With DFT-PBEsol, we obtain for Mn2P (space group P-62m) a volume of the conventional unit cell of 100.2 Å³ and a number of atoms in the cell of 9.